- Rb2SrCd2S4 (C2/m): r2SCAN meta-GGA unit cell volume 521.4 Å³, number of formula units Z 2
- hexagonal Zr2CTe (#194): r2SCAN+SOC unit cell volume 145.9 Å³, number of formula units Z 2
- tetragonal CoAu3AgCd3 intermetallic (#99): PET-OMat-S (machine-learned potential) unit cell volume (8 atoms) 144.9 Å³, volume per atom 18.12 Å³
- monoclinic Tc2Pt7 intermetallic (#12): r2SCAN meta-GGA unit cell volume 269.8 Å³, number of formula units Z 2